Computed values

Within LDA, PtIrSi₂ in P2₁/m is found to have a unit-cell volume (8 atoms) of 114.8 Å³.
Within PBE, Mn3S14 in P-1 is found to have a unit cell volume (Z = 1) of 484.3 Å³ and a volume per atom of 28.49 Å³.
Within r²SCAN, Ti₂LaBaO₆ in P4/mmm is found to have a cell volume of 124.6 Å³, a number of atoms in the cell of 10 and a volume per atom of 12.46 Å³.
GaNiZr₄ in P4/mcc was studied in PBEsol, where its conventional cell volume (12 atoms) equals 225.2 Å³.
AlB2-type scandium diboride was studied in r²SCAN, where its cell volume V (Z = 1) equals 30.30 Å³ and its volume per atom equals 10.10 Å³.
BiSr₂I in R3̄m was studied in CAM-B3LYP, where its conventional cell volume (hexagonal axes, 12 atoms) equals 500.3 Å³.
ZrHf₂C₃ in P3̄m1 was studied in PET-OMAD-S (machine-learned potential), where its conventional cell volume equals 74.43 Å³ and its number of atoms in the cell equals 6.
Within r2SCAN+U, FeCo₄La₂Sr₃O₁₅ in P1 is found to have a cell volume (Z = 1) of 284.0 Å³.
Mg₅Sc₄Ho in P4/mmm was studied in r²SCAN, where its unit cell volume (10 atoms) equals 240.2 Å³ and its volume per atom equals 24.02 Å³.
Within PBE+U, CrGdGe₃ in P6₃/mmc is found to have a conventional cell volume (Z = 2) of 184.2 Å³.
Within LDA, GaInLi₂Se₄ in I4̄2m is found to have a unit cell volume of 358.7 Å³ and a number of formula units Z of 2.
Al₄InYN₆ in Cm was studied in PET-OMat-S (machine-learned potential), where its volume of the unit cell equals 297.4 Å³ and its number of formula units Z equals 2.
Al₂Pt₆Ni₃Ir in P3m1 was studied in r2SCAN+rVV10, where its volume of the unit cell equals 166.4 Å³, its number of atoms in the cell equals 12 and its volume per atom equals 13.87 Å³.
Sb₂AsNF in C2/m was studied in PET-MAD-S 1.6 (machine-learned potential), where its unit-cell volume (20 atoms) equals 422.5 Å³ and its volume per atom equals 21.12 Å³.
Within PET-OMat-S (machine-learned potential), orthorhombic NiGe in Pnma is found to have a volume of the unit cell of 109.1 Å³ and a number of atoms in the cell of 8.
ordered Cs₀.₅K₁.₅H₂SSe in P1 was studied in r²SCAN, where its volume of the unit cell equals 322.0 Å³ and its number of atoms in the cell equals 12.
Within optB88-vdW, Zn₂AuZr in P4/mmm is found to have a unit cell volume of 71.22 Å³, a number of formula units Z of 1 and a volume per atom of 17.81 Å³.
Within HSE06, LuCuO2 in R-3m is found to have a volume of the conventional unit cell (hexagonal axes, 12 atoms) of 176.1 Å³.
La₂SrSe₃ in P3̄m1 was studied in MS0, where its unit cell volume equals 175.3 Å³, its number of formula units Z equals 1 and its volume per atom equals 29.22 Å³.
SrCaOTe in P63mc was studied in r2SCAN+D3(BJ)-ATM, where its cell volume V (Z = 2) equals 222.2 Å³.
AlNi₆Ti₅ in Immm was studied in r²SCAN, where its unit cell volume (Z = 2) equals 313.0 Å³.
ZnCu₃Ba₄ in Pmm2 was studied in r²SCAN (remark: doubtful: it relaxed to a cell whose proportions differ from the given one's by over 8%), where its cell volume V (8 atoms) equals 283.7 Å³ and its volume per atom equals 35.47 Å³.
Within r²SCAN, BaSi₆N₈ in Imm2 is found to have a unit cell volume (30 atoms) of 359.4 Å³.
CSi4 in C2 was studied in GFN1-xTB (tight binding), where its unit cell volume (20 atoms) equals 338.7 Å³.